DFT results

crystal, space group, system, functional, result
L12 TiCo3, -, -, AM05+SOC, "density of states within about 0.2 eV of the Fermi level 1.228 states/eV per atom; largest spin moment on one atom 1.056 μB; largest orbital moment on one atom, in size 0.059 μB"
monoclinic PtPd5(100) surface, "C2/m, no. 12", film thickness 4.5 Å, DFT-r2SCAN, density of states within about 0.2 eV of the Fermi level 2.055 states/eV per atom